Computed values

HSE06 run on monoclinic Y₆Si₂Te₃S (space group C2/m) finished: calculated band-gap energy = 0.0 eV